Calculated properties

With GFN1-xTB (tight binding), we obtain for SnSi5C6 in Cm, no. 8 a unit-cell volume (Z = 2) of 277.1 Å³ and a volume per atom of 11.55 Å³.